Computed values

1. rhombohedral molybdenum sulfide (MoS2) [R-3m, #166]: DFT-LDA cell volume (hexagonal axes, Z = 3) 148.3 Å³
2. monoclinic sodium tin sulfide (Na2SnS3) [C2/m, #12]: HSEsol cell volume (Z = 4) 497.3 Å³